{"compound": "CuAu-ordered AlGaAs2", "space_group": "P-4m2", "method": "PET-MAD-S 1.6 (machine-learned potential)", "volume of the conventional unit cell [Å³]": 91.54, "number of formula units Z": 1}
{"compound": "tetragonal CrMnKTe2", "space_group": "I-4m2, no. 119", "method": "r2SCAN+rVV10", "volume of the unit cell (Z = 2) [Å³]": 280.6}